Task: estimate the DFT (r2SCAN) result for Sn3IrY4 (No. 25).
Answer: R at λ = 450 nm 43 %, R at λ = 550 nm 42 %, R at λ = 633 nm 48 % and R at λ = 650 nm 50 %

Q: What does DFT (r2SCAN) give for Nb12Ta6LiC15S6 (No. 162)?
A: The shear modulus is 86 GPa and the modulus of elasticity in tension is 209 GPa.

Task: estimate the DFT (LDA) result for Cs2ZnCl4 (I4/mmm).
Answer: calculated minimum direct band gap 3.349 eV

Q: What does evGW0 from r²SCAN give for BiNaTe2 (No. 166)?
A: The Eg^dir (evGW₀) is 2.05 eV.

Q: What does DFT (r2SCAN) give for the (110) surface of Pt2Ti (No. 71)?
A: The γ_surf is 1.7 J m-2.

Q: What does r²SCAN+rVV10 with HSE06 band edges give for C_O in AuSeO3Cl (No. 2) (chemical potentials from equilibrium with the compound's decomposition products, position 2i, (x, y, z) = (0.09, 0.0, 0.68))?
A: The ΔEf(q = +2) with the Fermi energy at the VBM is 3.50 eV and the ΔEf(q = +1) with the Fermi energy at the VBM is 4.11 eV.

Task: estimate the DFT (r2SCAN) result for RuMn2N (No. 160).
Answer: average volume of manganese atoms by Bader partitioning 9.4 Å3, average volume of ruthenium atoms by Bader partitioning 16.7 Å3 and average volume of nitrogen atoms by Bader partitioning 9.4 Å3

Q: What does DFT (r2SCAN) give for 3C-SiC (F-43m)?
A: The silicon 3p occupation number per atom is 2.0, the carbon 2p occupation number per atom is 3.8 and the VBM-referenced center of mass of the occupied C 2p partial DOS is -3.62 eV.

Q: What does r²SCAN+SOC give for TcK2OCl5 (No. 62)?
A: The VB spin splitting is 0.00 meV, the valence-band spin-splitting constant is 0.00 eV Å, the conduction-band spin splitting is 0.00 meV and the spin-splitting parameter α of the conduction band is 0.00 eV Å.

Task: estimate the hybrid DFT (HSE06) result for the O 1s core level of GeSiO4 (P3121).
Answer: VBM-referenced binding energy (BE) 527.45 eV

Q: What does r²SCAN with HSE06 band edges give for V_Hf in Hf7Ca2O16 (No. 148) (Wyckoff position 18f (0.0, 0.37, 0.89))?
A: The emission bandwidth at room temperature for electron capture by a center of charge -3 is 0.72 eV.

Task: estimate the r²SCAN+rVV10 result for hexagonal Ti5Si3(0001) with a hexagonal Nd(0001) overlayer.
Answer: interfacial work of separation 2.67 J m-2, minimum interfacial distance 2.86 Å and ΔΦ (Nd relative to Ti5Si3) -1.07 eV

Q: What does r²SCAN+rVV10 give for Tl2Rb3Br9 (No. 164)?
A: The mean Bader effective charge QB of Rb is 0.88 e, the mean Bader effective charge QB of Tl is 1.12 e and the mean Bader effective charge QB of Br is -0.54 e.

Q: What does PBE0 give for the (Be_Ga–Ti_Ga) defect complex in monoclinic Ga2O3 (remark: the host may rearrange around Be_Ga–Ti_Ga(+2))?
A: The trap level Et − Ev (+1/+2) is 0.68 eV.

Q: What does DFT (r2SCAN) give for AlSbO4 (No. 13)?
A: The formation energy is -2.3 eV per atom.

Task: estimate the DFT (LDA) result for Y2C electride (R-3m).
Answer: frequency of the lowest Γ-point optical mode (negative values denote imaginary frequencies) 137.7 cm^-1

Task: estimate the DFT (r2SCAN) result for WLiCsO4 (No. 9).
Answer: energy above the hull (EAH) 0.0 meV per atom, atomisation energy per atom 5.51 eV per atom, density ρ 4.48 g/cm^3 and ΔHf (incl. SOC) -2.418 eV per atom

Task: estimate the HSE06+SOC result for In4CdSb4Se (No. 160).
Answer: intrinsic σ/τ at room temperature 0.092 ×10¹⁸ per Ω m s, intrinsic σ/τ at 600 K 0.47 ×10¹⁸ per Ω m s and intrinsic σ/τ at 900 K 1.0 ×10¹⁸ per Ω m s

Q: What does hybrid DFT (HSE06) give for V8ZnMg3O16 (No. 5)?
A: The max. abs. magnetic moment per V atom (within atomic spheres) is 1.52 μ_B.

Task: estimate the r²SCAN+rVV10 result for SnBr4·5H2O (No. 15).
Answer: shear modulus 8.1 GPa, modulus of elasticity in tension 21.2 GPa, lateral contraction ratio ν 0.30, density ρ 3.28 g/cm^3, hydrostatic bulk modulus 17.6 GPa and universal anisotropic index 1.1

Task: estimate the DFT (r2SCAN) result for Nb4Ag2O11 (No. 9).
Answer: average phonon frequency of the Ag atoms 64 cm^-1, average phonon frequency of the Nb atoms 239 cm^-1 and average phonon frequency of the O atoms 422 cm^-1

Q: What does r²SCAN+rVV10 give for HgPuO8Te2 (No. 12)?
A: The me*[010] is 2.7 m_0.

Q: What does DFT-PBEsol give for Pt4Si3Ge (No. 6) (under uniaxial strain of -3% in the [001] direction, other dimensions fixed)?
A: The frequency of the lowest Γ-point optical mode (negative values denote imaginary frequencies) is 24.71 cm^-1.

Task: estimate the DFT (r2SCAN) result for CoWV6 (No. 200).
Answer: abs. cross section per particle volume (small sphere in water, 400–700 nm) 10 μm²/μm³ and abs. cross section per particle volume (small sphere in water, 700–1350 nm) 2.7 μm²/μm³